Simulation summary

When tetragonal lithium silver zinc bromide LiAgZnBr4 [I-4, tetragonal] is calculated with TM, the enthalpy of formation is -1.0 eV/atom.
When rhombohedral sodium gadolinium selenide NaGdSe2 [R-3m, rhombohedral] is calculated with r2SCAN+rVV10 shifted to the HSE06 gap, the computed absorption onset relative to the band gap is 0.39 eV, the photon energy at which the direct absorption coefficient reaches 10 μm⁻¹ is 3.47 eV, the 589 nm absorption coefficient due to k-conserving transitions is 0.00 per μm and the η_max of an ideal 0.5 μm thick solar cell (direct transitions only) is 5.3 %.
We ran r²SCAN on monoclinic intermetallic Cu4AuAl [C2/m, monoclinic] and found that its electron occupation of the 3d subshell per copper atom is 9.8, its normalized first moment of the occupied Cu 3d projected density of states about EF is -3.13 eV, its electron occupation of the 5d subshell per gold atom is 9.7, its normalized first moment of the occupied Au 5d projected density of states about EF is -5.55 eV, its electron occupation of the 3p subshell per aluminum atom is 2.8 and its normalized first moment of the occupied Al 3p projected density of states about EF is -4.14 eV.
When rhombohedral DySbTe2Se [R3m, rhombohedral] is calculated with r2SCAN+rVV10, the compression modulus is 37 GPa.
We ran r²SCAN on Zr3Al3Si2 [P-62m] and found that its interband contribution to ε2 at 3 eV is 20 and its interband contribution to ε2 at 5 eV is 13.
We ran HSE06 with spin–orbit coupling on electrons in La3SbO7 [Cmcm] and found that its thermopower S with 1e+18 carriers/cm³ at 900 K is -569 uV/K, its thermopower S with 1e+19 carriers/cm³ at 900 K is -372 uV/K, its thermopower S with 1e+20 carriers/cm³ at 900 K is -186 uV/K and its thermopower S with 1e+21 carriers/cm³ at 900 K is -55 uV/K.
We ran r²SCAN on MnSc2S4 [C2/m] (at 300 K) and found that its median MFP of heat-carrying phonons is 17 nm, its median vg of heat-carrying phonons is 3.1 km s⁻¹ and its median phonon lifetime (heat-carrying modes) is 5.1 ps.
When amorphous Hf0.31Si0.25Al0.22Y0.22O1.78 is calculated with r2SCAN+rVV10 (remark: a learned potential made the glass), the Cahill–Pohl κ_min at 300 K is 0.97 W/(m·K), the Cahill-Pohl minimum thermal conductivity at high temperature is 1.1 W/(m·K), the longitudinal speed of sound is 5.05 km s⁻¹ and the transverse sound velocity is 2.71 km s⁻¹.
We ran HSE12 on tetragonal AuAlSiSe4 [I-4, tetragonal] and found that its compression modulus is 41 GPa.
When rhombohedral strontium copper tantalum oxide Sr2CuTaO6 [R-3, rhombohedral] is calculated with PBE0, the enthalpy of formation is -2.4 eV/atom.
We ran r²SCAN on the (100) face of chernovite (YAsO4) (terminated by O over YAsO2) and found that its occupied surface-state level above the bulk VBM is 0.41 eV and its half the trace of the surface stress tensor (tensile positive) is 1.5 N/m.
When Pt(001) on LiF(110) (rock salt structure) is calculated with r2SCAN+rVV10 (remark: this method failed a lab check: a work of adhesion's change between two substrates), the interface separation energy is 0.630 J/m², the interfacial work of adhesion (bounded above by 2γ of the metal) is 0.626 J/m² and the contact angle is 139 deg.